Within r2SCAN+U, Mn3FeCr2(PO4)6 (space group P1) is found to have an elastic modulus c45 of -5.6 GPa, an elastic modulus c46 of 9.0 GPa and an elastic modulus c56 of 7.7 GPa.

Within r2SCAN+rVV10 shifted to the HSE06 gap, BaAsS2 (space group C2) is found to have a theoretical absorption onset relative to the band gap of 0.49 eV, a photon energy hν at the 10 per micron onset of direct absorption of 2.85 eV, an α_dir(589 nm) of 0.00 per μm and an ideal PCE at 0.5 μm absorber thickness (direct transitions only) of 8.2 %.

Within r2SCAN+U, MoYBa2O6 (space group I4/mmm) is found to have a mean Bader atomic volume of barium of 22.9 Å^3, a mean Bader atomic volume of yttrium of 11.8 Å^3, a mean Bader atomic volume of molybdenum of 9.1 Å^3 and a mean Bader atomic volume of oxygen of 13.7 Å^3.

Within r2SCAN shifted to the HSE06 gap, ordered BeSe0.5S0.5 (space group I-42d) is found to have a refractive index in the long-wavelength limit of 2.30, an ion-clamped dielectric constant of 5.29, a real part of the complex refractive index at 589 nm of 2.37, a birefringence in the long-wavelength limit of 0.002, a birefringence at 589 nm of 0.002 and a V-number of 28.

ZrSe2 on PdS2 was studied in HSE06 with r2SCAN's spin-orbit shift, where its theoretical bandgap of PdS2 equals 2.21 eV and its theoretical bandgap of ZrSe2 equals 1.08 eV.

Within r2SCAN with HSE06 band edges, the H_i defect in Mo2RuSe4 (space group P-1) (in the growth that favours it most) is found to have a midgap formation energy of 1.52 eV.

Within r²SCAN, CaScGa2 (space group P4/mmm) is found to have an unscreened plasma frequency of 4.61 eV, a root-mean-square Fermi velocity of 6.03 ×10⁵ m/s, a ρ_0λ product of 15.1 ×10⁻¹⁶ Ω m², a smallest intraband plasma frequency of 4.10 eV, an ω_p,max of 4.84 eV and a best-axis ρλ of 14.2 ×10⁻¹⁶ Ω m².

Within r²SCAN, Ta20Hf10KTe10 (space group I4/m) is found to have a mean atomic volume of 24.5 A^3/atom.